Computed values

## ReRuFeAl (space group F-43m, no. 216)
GGA-PBEsol results
cell volume V: 208.9 Å³
number of formula units Z: 4
volume per atom: 13.06 Å³